Computed values

| Compound | Space group | Case | Functional | Remark | Result |
|---|---|---|---|---|---|
| zinc telluride | F-43m | V_Te–Al_Zn pair | HSE | the host may rearrange around Al_Zn–v_Te(-1); Al_Zn–v_Te can rearrange into a lower defect | transition level above valence band (+1/-1) 1.38 eV; transition level below conduction band (+1/-1) 0.86 eV |
| C22H46N6S2 | P-1 | - | r²SCAN | - | r2SCAN gap without the coupling 4.30 eV |
| Cd31SnSe24S8 | Cm | - | the study of doping limits (r²SCAN, against HSE06's band edges) | - | p-type doping limit above the valence-band top -0.14 eV; n-type doping limit below the conduction-band bottom 0.03 eV |
| Co3Al3Si4 | Im-3m | - | r²SCAN | - | nearest neighbours (Co–Si) 2.30 Å; nearest neighbours (Co–Al) 2.41 Å |
| CdZn2STe2 | P3m1 | neutral Te-on-S antisite, 24-atom cell, from the pure elements | PET-OMat-S (machine-learned potential) | - | formation energy 0.59 eV |
| TiAuSn | P63mc | - | r²SCAN | - | field gradient Vzz (Ti) -3.93 ×10²¹ V/m²; field gradient's asymmetry (Ti) 0.10; quadrupole coupling size (Ti) 23.5 MHz; highest NQR line (Ti) 5.02 MHz; field gradient Vzz (Sn) 10.0 ×10²¹ V/m²; field gradient's asymmetry (Sn) 0.01 |
| Ce2Ni3AuSn4 | P-4m2 | - | r²SCAN | - | states at Fermi level with spin-orbit coupling 0.56 per eV per atom |
| Th6CoTl2 | P-62m | - | r²SCAN | - | reflectance (450 nm) 65 %; reflectance (550 nm) 70 %; reflectance (633 nm) 69 %; reflectance (650 nm) 70 % |